DFT results

* Y4Ni2Ga5 (P2/m): r2SCAN energy above hull 167 meV/atom, cohesive energy 4.19 eV/atom, states at Fermi level 0.60 per eV per atom, unenhanced Sommerfeld coefficient 15.6 mJ/(mol K²), density 6.14 g/cm³